Simulation summary

Within PBEsol+DMFT, Ti3Co2Cu [P4/mmm] (-1.5% biaxial strain in the (001) plane) is found to have an electronic heat capacity coefficient γ of 25.446 mJ/(mol K²).
trigonal VMoN [#156] was studied in PBEsol+DMFT, where its electronic heat capacity coefficient γ equals 6.912 mJ/(mol K²).
cubic Ni₄HfMg [#216] was studied in PBEsol+DMFT, where its electronic heat capacity coefficient γ equals 12.366 mJ/(mol K²).
Within PBEsol+DMFT, orthorhombic PdCo₃Fe₄B₄ [#38] is found to have an electronic heat capacity coefficient γ of 121.0 mJ/(mol K²).
monoclinic VZrHf₂Se₈ [#12] was studied in PBEsol+DMFT, where its electronic heat capacity coefficient γ equals 29.98 mJ/(mol K²).
delta-Al₃Ni₂ was studied in PBEsol+DMFT, where its electronic heat capacity coefficient γ equals 3.515 mJ/(mol K²).
Within PBEsol+DMFT, hexagonal ZnV₂N (10-10) [#194] (t_film = 7.4 Å) is found to have an electronic heat capacity coefficient γ of 13.268 mJ/(mol K²).
trigonal TiZrC₂ [#164] (keeping the ZrTiN₂ lattice) was studied in PBEsol+DMFT, where its electronic heat capacity coefficient γ equals 1.332 mJ/(mol K²).
Within PBEsol+DMFT, beta-iron monoboride (FeB) [#62] is found to have an electronic heat capacity coefficient γ of 22.06 mJ/(mol K²). Measurements on it find a Sommerfeld coefficient of 10.33 mJ/(mol K²).
tetragonal VNi₂CuS₄ [#111] was studied in PBEsol+DMFT, where its electronic heat capacity coefficient γ equals 71.376 mJ/(mol K²).
orthorhombic NiCoZrHf [#38] (-2% isotropic strain within the (001) plane) was studied in PBEsol+DMFT, where its electronic heat capacity coefficient γ equals 8.120 mJ/(mol K²).
rhombohedral AuPt₃NiSc [#160] was studied in PBEsol+DMFT, where its electronic heat capacity coefficient γ equals 12.126 mJ/(mol K²).
Within PBEsol+DMFT, trigonal TaVCSe₂ [#156] is found to have an electronic heat capacity coefficient γ of 2.930 mJ/(mol K²).
Within PBEsol+DMFT, FeCoSe3 [Cmc21] is found to have an electronic heat capacity coefficient γ of 8.765 mJ/(mol K²).
A (001)-cut slab of vanadium tetraphosphide (VP4) (with a thickness of about 8 Å) was studied in PBEsol+DMFT, where its electronic heat capacity coefficient γ equals 10.470 mJ/(mol K²).
La2ZrTiGe2 [Immm] was studied in PBEsol+DMFT, where its electronic heat capacity coefficient γ equals 26.862 mJ/(mol K²).
L10 CoPt [P4/mmm] (-2% uniaxial strain along [001]) was studied in PBEsol+DMFT, where its electronic heat capacity coefficient γ equals 42.96 mJ/(mol K²).
Within PBEsol+DMFT, LaFeSi [P4/nmm] is found to have an electronic heat capacity coefficient γ of 9.306 mJ/(mol K²).
tetragonal TiNbN [#129] was studied in PBEsol+DMFT, where its electronic heat capacity coefficient γ equals 3.657 mJ/(mol K²).
triclinic Ni₅Au₂Rh₄ [#2] (keeping the Co₂Rh₄Ni₅ lattice) was studied in PBEsol+DMFT, where its electronic heat capacity coefficient γ equals 62.24 mJ/(mol K²).
orthorhombic CuSr₂S₃ [#71] was studied in PBEsol+DMFT, where its electronic heat capacity coefficient γ equals 1.680 mJ/(mol K²).
C11b AlCr₂ was studied in PBEsol+DMFT, where its electronic heat capacity coefficient γ equals 9.885 mJ/(mol K²).
Co6Al [R-3] (at 3 GPa) was studied in PBEsol+DMFT, where its electronic heat capacity coefficient γ equals 231.70 mJ/(mol K²).
Within PBEsol+DMFT, rhombohedral PdPtZr₃Hf₃ [#146] is found to have an electronic heat capacity coefficient γ of 25.848 mJ/(mol K²).